At the PBEsol, with HSE06's band energies level, half-Heusler ZrPdSn shows an acoustic-phonon contribution to the hole resistivity, to the nearest 5% of 25 %, a momentum scattering time of holes of 73 fs, a hole mobility along the highest-mobility axis (full matrix elements) of 150 cm2/V·s, an abs(S) at nh = 10¹⁸ cm⁻³ (same model) of 510 μV/K, a density of states effective mass m*d of holes from HSE06 bands of 1.54 m_0 and a weighted hole mobility μ(m*_DOS/me)^(3/2) of 280 cm2/V·s.
At the PBEsol, with HSE06's band energies level, CdGaAsS in R3m, #160 shows an acoustic-phonon contribution to the hole resistivity, to the nearest 5% of 0.00 %, a momentum scattering time of holes of 60 fs, a hole mobility parallel to the c axis of a uniaxial crystal of 59 cm2/V·s, a hole mobility along the highest-mobility axis (full matrix elements) of 450 cm2/V·s, a density of states effective mass m*d of holes from HSE06 bands of 0.37 m_0 and a weighted hole mobility μ(m*_DOS/me)^(3/2) of 73 cm2/V·s.
At the PBEsol, with HSE06's band energies level, Cu2Al2Te3S in C2 shows an acoustic-phonon contribution to the hole resistivity, to the nearest 5% of 5 %, a momentum scattering time of holes of 85 fs, a hole mobility along the highest-mobility axis (full matrix elements) of 470 cm2/V·s, an abs(S) at nh = 10¹⁸ cm⁻³ (same model) of 370 μV/K, a density of states effective mass m*d of holes from HSE06 bands of 0.52 m_0 and a weighted hole mobility μ(m*_DOS/me)^(3/2) of 110 cm2/V·s.